DFT results

With DFT-r2SCAN, we obtain for Sc<sub>2</sub>RhCuGa<sub>4</sub> [Amm2] a volume of the conventional unit cell of 258.7 Å³ and a number of formula units Z of 2.
With DFT-r2SCAN, we obtain for VZrTi<sub>2</sub>Si<sub>8</sub> [Amm2] a cell volume V (24 atoms) of 348.2 Å³ and a volume per atom of 14.51 Å³.